DFT results

joegoldsteinite (MnCr₂S₄) by DFT-PBEsol (remark: not the ground state) => cell volume V (Z = 8) 989.6 Å³
B3 Ru2 (P6₃/mmc) by DFT (LDA) => cell volume V (10 atoms) 91.22 Å³
As1 Ga2 N1 (Pmc2₁) by DFT-HSE06 => cell volume V 131.0 Å³, number of atoms in the cell 8
RbLi2BiCl6 (R-3) by PET-OMat-S (machine-learned potential) => cell volume V (hexagonal axes, 30 atoms) 930.0 Å³, volume per atom 31.00 Å³
Al1 B3 P1 Sb3 (R3m) by DFT-r2SCAN => cell volume V (hexagonal axes, Z = 3) 452.0 Å³, volume per atom 18.83 Å³
Ge6 Pt6 Ti1 (P6/mmm) by DFT-r2SCAN => cell volume V (Z = 1) 216.7 Å³
Fe4 Mn3 Si3 V2 (P3̄m1) by DFT-r2SCAN => cell volume V 129.8 Å³, number of atoms in the cell 12, volume per atom 10.82 Å³
Si (C2/m) by DFT-r2SCAN => cell volume V 334.4 Å³, number of atoms in the cell 16
La4Co5Ru (P-1) by DFT-r2SCAN => cell volume V (Z = 2) 407.4 Å³, volume per atom 20.37 Å³
Cl5 Cs2 Nb1 S1 (I4mm) by r²SCAN+rVV10 => cell volume V (18 atoms) 534.6 Å³, volume per atom 29.70 Å³
Ag8 Bi1 In3 (R3m) by DFT-HSE06 => cell volume V (hexagonal axes, 36 atoms) 747.5 Å³
Ag3As2O7 (C2/c) by DFT-r2SCAN => cell volume V 737.8 Å³, number of formula units Z 4
LiMoSe2 (R-3m) by DFT-r2SCAN => cell volume V (hexagonal axes, 12 atoms) 214.7 Å³, volume per atom 17.89 Å³
Pb2ZrHfO6 (Pmm2) by LAK => cell volume V 147.6 Å³, number of formula units Z 1
Bi3 Se6 Te1 (P2₁/m) by r²SCAN+rVV10 => cell volume V 606.6 Å³, number of atoms in the cell 20, volume per atom 30.33 Å³
Al1 In1 Te2 (R3̄m) by SevenNet-l3i5 (machine-learned potential) => cell volume V (hexagonal axes) 352.0 Å³, number of formula units Z 3, volume per atom 29.33 Å³
CdI2-type IrTe₂ by DFT-PBE => cell volume V (Z = 1) 75.40 Å³
F6 Sc1 W1 (Fm3̄m) by PET-MAD-S 1.6 (machine-learned potential) => cell volume V 530.8 Å³, number of atoms in the cell 32
P2 Sr1 Zn2 (I4/mmm) by DFT-r2SCAN => cell volume V 200.2 Å³, number of atoms in the cell 10
Ba1 O4 W1 (Cmcm) by MACE-MPA-0 (machine-learned potential) => cell volume V (Z = 4) 367.2 Å³
Au1 Cl1 (I4₁/amd) by DFT-r2SCAN => cell volume V 411.7 Å³, number of atoms in the cell 16
Cd1 O2 Zn1 (P4/mmm) by DFT (LDA) => cell volume V 45.93 Å³, number of atoms in the cell 4
Al1 Cl2 Cr1 O2 (Pmm2) by rVV10 => cell volume V 93.60 Å³, number of formula units Z 1
Li4 S3 Se3 Si2 (P1) by DFT-PBEsol => cell volume V 250.0 Å³, number of atoms in the cell 12
O6 Sb2 U1 (C2/m) by rVV10 => cell volume V 275.1 Å³, number of atoms in the cell 18, volume per atom 15.28 Å³
Sn3Si2 (R3m) by PET-OMat-S (machine-learned potential) => cell volume V (hexagonal axes, 30 atoms) 886.7 Å³
GaAl3O6 (R3) by PET-MAD-S 1.6 (machine-learned potential) => cell volume V (hexagonal axes) 263.9 Å³, number of formula units Z 3
C2 Fe1 Li2 O6 (P2₁/c) by DFT-r2SCAN => cell volume V (22 atoms) 282.5 Å³, volume per atom 12.84 Å³
Ge1 Pt6 Si1 (I4̄2m) by DFT-r2SCAN => cell volume V 240.3 Å³, number of formula units Z 2, volume per atom 15.02 Å³
Mg5 O6 Zn1 (C2/m) by MACE-MPA-0 (machine-learned potential) => cell volume V 233.4 Å³, number of formula units Z 2
Ga1 In1 P1 Sb1 (Pmm2) by DFT-r2SCAN => cell volume V 216.9 Å³, number of formula units Z 2, volume per atom 27.11 Å³
Cd3 Mg1 S4 (P3m1) by DFT-HSE06 => cell volume V 198.4 Å³, number of formula units Z 1